DFT results

formula; symmetry; method; E(VB) − E(VB−1) in the spin channel of the valence-band maximum [eV]
Rb3Cd2FeCl9; C2/m; r²SCAN+U+rVV10; 0.34
beta-BiFeO3; #62; r²SCAN+U; 0.00
K3Cr(PO4)2; C2/m; r²SCAN+U; 0.06
orthorhombic La2CuO4; -; r2SCAN; 0.00
K3Mn2F7; #139; r²SCAN+U; 0.00
MgCoTi(PO4)3; #161; r²SCAN+U; 0.03
Na2ScPuO6; R-3; r2SCAN; 0.00
Tl3Ca2UTe6; #12; r²SCAN+rVV10; 0.31
Sr3CoRu2O9; #164; r²SCAN+U; 0.00
Ca2AgO3; #12; r2SCAN; 0.56